{"formula": "Rb2Al2O(BO3)2", "sg": "P312", "case": "temperature: 300", "xc": "Boltzmann equation in r2SCAN", "directionally averaged lattice thermal conductivity κL at 300 K from the r2SCAN phonon BTE [W m⁻¹ K⁻¹]": 0.99, "κ_lat along the lowest-conductivity axis (T = 300 K, BTE, r²SCAN) [W m⁻¹ K⁻¹]": 0.72, "max-to-min anisotropy ratio of the phonon thermal conductivity at 300 K from r²SCAN BTE calculations": 1.56, "mean phonon Γ/ω (r2SCAN, 300 K) [%]": 6.8, "relative coherence contribution to the lattice thermal conductivity at 300 K (r2SCAN) [%]": 58}
{"formula": "LiMgAlH6", "sg": "P321, #150", "xc": "r2SCAN", "ΔHf [eV/atom]": -0.25, "experimental value": "formation enthalpy = -186.4 kJ/mol"}
{"formula": "GeSiC2", "sg": "P-4m2", "xc": "PBE", "hole effective mass (harmonic mean over directions) [m_e]": 0.415}
{"formula": "GeBiSbTe4", "sg": "Cm, #8", "case": "two-dimensional crystal, 2 ML", "xc": "r2SCAN", "remark": "doubtful", "valence band maximum below the vacuum level [eV]": 5.34}